Simulation summary

Crystal; Space group; Case; Functional; Frequency below which heat is carried (50%) [cm-1]; Frequency below which heat is carried (90%) [cm-1]
olivine NiPO4; -; evaluated at temperature T = 300 K; r²SCAN+U; 71; 178
Rb2MnS2; #72; evaluated at temperature T = 300 K; r²SCAN+rVV10; 33; 122
monazite-type LaAsO4; P21/c; at 600 K; r2SCAN; 58; 381
Ir3Ge7; #229; evaluated at temperature T = 600 K; r2SCAN; 54; 120
ZnSnSbP; #24; evaluated at temperature T = 300 K; r²SCAN+rVV10; 41; 76
La5V2O12; #5; evaluated at temperature T = 300 K; r²SCAN+U; 60; 212
Mg2ZnRuO6; #146; evaluated at temperature T = 600 K; r2SCAN; 63; 247
MgAl2O4; #156; evaluated at temperature T = 300 K; r2SCAN; 111; 198
Y2Be2SiO7; P-421m; at 600 K; r2SCAN; 74; 326
NbFeRuAl; F-43m; at 300 K; r2SCAN; 126; 245
Ba3MgNb2O9; P-3m1; at 600 K; r2SCAN; 62; 304
CrSnVO6; #102; evaluated at temperature T = 600 K; r²SCAN+U; 78; 273
Ni2Co(PO4)2; P21; at 600 K; r²SCAN+U; 67; 153
chondrodite Mg5Si2O8F2; -; evaluated at temperature T = 600 K; r2SCAN; 97; 239
Ba2CaCr2O6; #139; evaluated at temperature T = 300 K; r²SCAN+U; 70; 269
Hf2(CN2)N2; #164; evaluated at temperature T = 300 K; r2SCAN; 76; 518